Task: estimate the r2SCAN meta-GGA result for a (110) slab of monoclinic NiCaSi2O6 [C2/c, No. 15].
Answer: adsorption energy of CO by r2SCAN -0.38 eV, adsorption energy of H2O by r2SCAN -1.46 eV and adsorption energy of CO less that of H2O by r2SCAN 1.09 eV